DFT results

We ran r2SCAN meta-GGA on CrPdPt2 (P4/mmm) and found that its abs(m_spin) on Cr (SOC) is 3.30 μB.
We ran r2SCAN meta-GGA on MnCu3Au3 (P63/m) and found that its abs(m_spin) on Mn (SOC) is 4.13 μB.
When UHf3Se8 (C2/m) is calculated with r2SCAN+rVV10, the abs(m_spin) on U (SOC) is 1.75 μB.
When Rb3Pu3TaSe8 (R-3m) is calculated with r2SCAN+rVV10, the abs(m_spin) on Pu (SOC) is 4.67 μB, the abs(m_spin) on Ta (SOC) is 0.57 μB and the net spin moment with SOC is 15.54 μB per formula unit.
When Ba3In2NpO9 (P-3m1) is calculated with r2SCAN meta-GGA, the abs(m_spin) on Np (SOC) is 0.94 μB.
When WP4O12 (C2/c) is calculated with r2SCAN+U, the abs(m_spin) on W (SOC) is 0.90 μB.
We ran r2SCAN+U on Tl2Pb2NpO6 (C2/m) and found that its abs(m_spin) on Np (SOC) is 0.96 μB and its net spin moment with SOC is 0.95 μB per formula unit.
We ran r2SCAN+rVV10 on NpI4Cl (I4/m) and found that its abs(m_spin) on Np (SOC) is 2.46 μB.
When Ni13Pt3 (Amm2) is calculated with r2SCAN meta-GGA, the abs(m_spin) on Ni (SOC) is 0.88 μB, the abs(m_spin) on Pt (SOC) is 0.36 μB and the net spin moment with SOC is 11.49 μB per formula unit.
When K2RuTe3O12 (R-3m) is calculated with r2SCAN meta-GGA, the abs(m_spin) on Ru (SOC) is 1.14 μB.
When KCuPaTe3 (Cmcm) is calculated with r2SCAN+rVV10, the abs(m_spin) on Pa (SOC) is 0.97 μB.
We ran r2SCAN meta-GGA on Tl2CuMn2Se6 (C2/m) and found that its abs(m_spin) on Cu (SOC) is 0.36 μB, its abs(m_spin) on Mn (SOC) is 3.50 μB, its abs(m_spin) on Se (SOC) is 0.20 μB and its net spin moment with SOC is 5.28 μB per formula unit.
We ran r2SCAN meta-GGA on Ni3Pt12Al (P4/mmm) and found that its abs(m_spin) on Ni (SOC) is 1.01 μB.
We ran r2SCAN meta-GGA on AcNpO4 (C2/c) and found that its abs(m_spin) on Np (SOC) is 1.64 μB and its net spin moment with SOC is 1.87 μB per formula unit.
When NbFeRuSn (F-43m) is calculated with r2SCAN meta-GGA, the abs(m_spin) on Fe (SOC) is 2.37 μB and the abs(m_spin) on Ru (SOC) is 0.21 μB.
We ran r2SCAN+rVV10 on RbCmPo2 (R-3m) and found that its Cm-site μ_spin magnitude (incl. SO coupling) is 6.73 μB.